Simulation summary

double perovskite MoCoBa$_{2}$O$_{6}$ was studied in r²SCAN+U, where its bulk over shear modulus equals 2.05, its longitudinal sound speed equals 5.94 km/s, its transverse sound speed equals 3.23 km/s, its mean sound speed equals 3.60 km/s, its Debye temperature equals 452 K and its minimum lattice thermal conductivity equals 1.2 W/(m K). Within DFT (r2SCAN), Ga$_{5}$PdY$_{3}$ [P$\bar{6}$2m, no. 189] is found to have a bulk modulus of 92 GPa. Within DFT (r2SCAN), AlMoFe$_{2}$ [Fm$\bar{3}$m, no. 225] is found to have a plasma frequency of 4.21 eV, a rms Fermi velocity of 4.11 ×10⁵ m/s and a resistivity times mean free path of 12.7 ×10⁻¹⁶ Ω m². Within r²SCAN+rVV10 shifted to the HSE06 gap, C12H12N2O8U [P-1] is found to have a refractive index at 589 nm (at 20° from b) of 1.62, a refractive index at 589 nm (at 28° from a) of 1.87 and a refractive index at 589 nm (at 26° from c) of 1.95. Within DFT (r2SCAN), ZnIr$_{4}$Ti$_{5}$ [P4/mmm, no. 123] is found to have a mean Bader charge (Ti) of 1.47 e, a mean Bader charge (Ir) of -1.62 e and a mean Bader charge (Zn) of -0.87 e. Ti$_{2}$CdMgO$_{6}$ [R3, no. 146] was studied in r²SCAN + spin-orbit coupling, where its valence spin splitting equals 5 meV and its conduction spin splitting equals 6 meV. A P$_\text{Cd}$ center in cinnabar CdTe (1 out of 12) was studied in DFT (r2SCAN) (remark: doubtful), where its substitution energy equals 2.5 eV. Within DFT (r2SCAN), Al$_{9}$Pt$_{3}$Sr$_{2}$ [C2/c, no. 15] is found to have a volume of 18 Å³ per atom. Within DFT (r2SCAN), Mg3Sb2 [P-3m1] is found to have an energy of formation of -0.5 eV per atom. As measured, it has a formation enthalpy of -0.6222 eV/atom (α, 298 K). Within DFT (r2SCAN), Sr2PdAu2 [C2/m] is found to have a unscreened plasma energy of free electrons of 3.40 eV, a least unscreened plasma energy over polarisations of 2.94 eV, a lowest plasmon of 7.52 eV, a plasmonic quality −ε1/ε2 at 633 nm of 0.03, a sunlight absorbed by an opaque piece of 49 % and a daylight through a 10 nm film of 41 %. A vanadium-for-Pt substitution in α-PtO$_{2}$ [P6$_{3}$mc, no. 186] was studied in r²SCAN+rVV10 with HSE06 band edges, where its zero phonon line (hole capture at charge -1) equals 1.98 eV, its relaxation energy (hole capture at charge -1) equals 0.21 eV, its mean phonon energy (hole capture at charge -1) equals 68 meV and its emission peak if radiative (hole capture at charge -1) equals 1.77 eV. Within DFT (r2SCAN), Ni$_{2}$Ca$_{3}$Si$_{2}$ [Pbcm, no. 57] is found to have an electrons per atom (filled shells, Ni 3d) of 9.0, a band centre from the Fermi level (filled shells, Ni 3d) of -1.92 eV, an electrons per atom (filled shells, Si 3p) of 3.9 and a band centre from the Fermi level (filled shells, Si 3p) of -2.43 eV. MnLiO$_{2}$ [C2/c, no. 15] was studied in r²SCAN+U, where its net moment equals 0.0 μB per atom. P-3m1 ZrTe2(0001) on R-3m RbTmO2(0001) was studied in r²SCAN+rVV10, where its shortest distance across equals 3.70 Å and its interface dipole equals 3.49 eV. InNbRu$_{2}$ [P4/mmm, no. 123] was studied in DFT (r2SCAN), where its shear modulus equals 90.6 GPa, its Young's modulus equals 238 GPa, its Poisson ratio equals 0.31, its density equals 10.5 g/cm³, its hydrostatic bulk modulus equals 211 GPa and its universal anisotropy index equals 0.22. Cd$_{4}$AsTe$_{2}$I [I$\bar{4}$2m, no. 121] was studied in r²SCAN+rVV10 shifted to the HSE06 gap, where its refractive index at 589 nm (across c) equals 2.95 and its refractive index at 589 nm (along c) equals 3.00.